Co2Pt (P-3m1) (+1% biaxial strain in the (0001) plane) was studied in PBEsol+DMFT, where its linear specific heat coefficient γ equals 52.23 mJ/(mol K²).

Within PBEsol+DMFT, Fe6NiPt (Fm-3m) is found to have a linear specific heat coefficient γ of 155.68 mJ/(mol K²).